| Compound | Space group | System | Method | Remark | Result |
|---|---|---|---|---|---|
| zinc blende AlAs | F-43m, cubic | - | r²SCAN | signs depend on the cell's orientation | electrons' part of the Pockels coefficient (r41) -1.56 pm/V |
| Ba2SrWO6 | R-3 | Sr on Ba's site | r²SCAN with HSE06 band edges | - | zero phonon line (electron capture at charge +2) 3.38 eV |
| CsO2 (cesium oxide) | C2/m, monoclinic | - | r²SCAN | - | magnetisation 0.17 T |
| TaW3Ir2 intermetallic | Cmmm, orthorhombic | - | MACE-MPA-0 (machine-learned potential) | - | lowest optical phonon at the zone centre (negative if imaginary) 41.94 cm⁻¹ |
| Cs2KAl3F12 (cesium potassium aluminum fluoride) | R-3m, rhombohedral | - | r²SCAN | - | field gradient Vzz (Cs) -5.10 ×10²¹ V/m²; field gradient's asymmetry (Cs) 0.00; quadrupole coupling size (Cs) 0.423 MHz; highest NQR line (Cs) 0.091 MHz; field gradient Vzz (K) 0.92 ×10²¹ V/m²; field gradient's asymmetry (K) 0.00 |
| Sc0.25In0.75NbO4 | P2/c, monoclinic | random solid solution | HSE | - | theoretical band gap 4.88 eV |
| Ge2SSe | Pmn21, orthorhombic | (010)-plane biaxial strain: -0.8% | DFT-LDA | doubtful: it relaxed to a cell whose proportions differ from the given one's by over 8% | volume 19.8 Å³/atom |
| Ag6ZnIn2 | Cmcm | (130) surface | r²SCAN | - | work function 4.16 eV |
| Ag2SnSe2S | Cmc21, orthorhombic | - | HSE06+SOC | - | undoped Seebeck coefficient (a, 600 K) -586 μV/K; undoped Seebeck coefficient (a, 900 K) -405 μV/K; undoped Seebeck coefficient (b, 600 K) -523 μV/K; undoped Seebeck coefficient (b, 900 K) -335 μV/K; undoped Seebeck coefficient (c, 600 K) -522 μV/K; undoped Seebeck coefficient (c, 900 K) -332 μV/K |
| ScMgPdCu intermetallic | F-43m, cubic | - | r²SCAN | - | states at the Fermi level 0.60 per eV per atom |
| Sr3Ce2ThN6 (strontium cerium thorium nitride) | C2/m, monoclinic | - | r²SCAN | - | field gradient Vzz (Ce) 15.7 ×10²¹ V/m²; field gradient's asymmetry (Ce) 0.00; field gradient Vzz (Th) 41.9 ×10²¹ V/m²; field gradient's asymmetry (Th) 0.01; quadrupole coupling size (Th) 3151 MHz; highest NQR line (Th) 945 MHz |
| Ga5PAs3Sb | Imm2, orthorhombic | - | GFN1-xTB (tight binding) | - | elastic Debye temperature 271.6 K |